Computed values

| crystal | symmetry | functional | result |
|---|---|---|---|
| KAgSeCl$_6$ | P312, no. 149 | r2SCAN+rVV10 | mean Bader charge (K) 0.87 e; mean Bader charge (Ag) 0.65 e; mean Bader charge (Se) 1.30 e; mean Bader charge (Cl) -0.47 e |
| ordered Sn$_{0.25}$Ge$_{0.75}$Te | Pmn2$_1$, no. 31 | r2SCAN+rVV10 | mean Bader charge (Sn) 0.68 e; mean Bader charge (Ge) 0.41 e; mean Bader charge (Te) -0.48 e |
| Mg$_3$FeSi$_2$O$_8$ | P2$_1$/c, no. 14 | r2SCAN+U | mean Bader charge (Mg) 1.77 e; mean Bader charge (Fe) 1.46 e; mean Bader charge (Si) 3.30 e; mean Bader charge (O) -1.67 e |
| ZrRuSi | Pnma, no. 62 | r2SCAN meta-GGA | mean Bader charge (Zr) 1.64 e; mean Bader charge (Ru) -1.30 e; mean Bader charge (Si) -0.34 e |
| Ta10W | C2/m | r2SCAN meta-GGA | mean Bader charge (Ta) 0.10 e; mean Bader charge (W) -0.96 e |
| RbSn$_2$Cl$_5$ | I4/mcm, no. 140 | r2SCAN+rVV10 | mean Bader charge (Rb) 0.87 e; mean Bader charge (Sn) 1.32 e; mean Bader charge (Cl) -0.70 e |
| Fr$_3$PtO$_4$ | I4/mmm, no. 139 | r2SCAN meta-GGA | mean Bader charge (Fr) 0.87 e; mean Bader charge (Pt) 1.38 e; mean Bader charge (O) -1.00 e |
| K$_3$AgCd$_2$F$_9$ | P$\bar{3}$m1, no. 164 | r2SCAN meta-GGA | mean Bader charge (K) 0.92 e; mean Bader charge (Ag) 1.22 e; mean Bader charge (Cd) 1.50 e; mean Bader charge (F) -0.77 e |
| SrCa$_2$LaAg$_4$ | R$\bar{3}$m, no. 166 | r2SCAN meta-GGA | mean Bader charge (Sr) 1.29 e; mean Bader charge (Ca) 1.33 e; mean Bader charge (La) 1.32 e; mean Bader charge (Ag) -1.32 e |
| Ni$_3$Cu$_3$Zn$_2$B | P$\bar{6}$2m, no. 189 | r2SCAN meta-GGA | mean Bader charge (Ni) -0.05 e; mean Bader charge (Cu) 0.01 e; mean Bader charge (Zn) 0.16 e; mean Bader charge (B) -0.20 e |
| Hf$_2$ON$_2$ | P2$_1$/c, no. 14 | r2SCAN meta-GGA | mean Bader charge (Hf) 2.50 e; mean Bader charge (O) -1.38 e; mean Bader charge (N) -1.81 e |
| Pd$_2$Pt$_5$P$_2$ | P$\bar{1}$, no. 2 | r2SCAN meta-GGA | mean Bader charge (Pd) 0.09 e; mean Bader charge (Pt) -0.18 e; mean Bader charge (P) 0.37 e |